compound	symmetry	functional	remark	result
ScAlO3	R32	DFT (PBEsol)	-	unit cell volume (hexagonal axes, Z = 6) 301.3 Å³
hexagonal Ti6GaBSb	P-6, #174	MACE-MPA-0 (machine-learned potential)	-	cell volume V (Z = 1) 144.6 Å³
rhombohedral Cu2HfWO6	R-3, #148	DFT (PBEsol)	-	unit cell volume (hexagonal axes, 30 atoms) 333.0 Å³
cubic BAs	F-43m, #216	revTPSS	-	volume of the unit cell (8 atoms) 109.6 Å³; volume per atom 13.70 Å³
Ba2AuNiSb2	P-6m2	GAM	-	unit cell volume 192.2 Å³; number of formula units Z 1; volume per atom 32.03 Å³
tetragonal YBi12Cu6O14Se6	P4mm, #99	r2SCAN+rVV10	-	unit cell volume (Z = 1) 670.4 Å³
monoclinic TiWCoCu	Pm, #6	SevenNet-0 (machine-learned potential)	doubtful: it relaxed to a cell whose proportions differ from the given one's by over 8%	cell volume V 108.8 Å³; number of formula units Z 2
tetragonal CrGeO4	I41md, #109	HSE06 hybrid DFT	-	unit-cell volume (24 atoms) 222.5 Å³